Computed values

Formula  Space group  Functional  Intensity reflection coefficient at 450 nm [%]  Intensity reflection coefficient at 550 nm [%]  Intensity reflection coefficient at 633 nm [%]  Intensity reflection coefficient at 650 nm [%]
IrLaPN  P4/nmm  r2SCAN meta-GGA  29  36  40  41
In4AuAg  P4/mmm  r2SCAN meta-GGA  83  82  76  74
Zr4NiAg  P4/mcc  r2SCAN meta-GGA  53  58  65  66
WAlB4  Immm  r2SCAN meta-GGA  41  40  43  46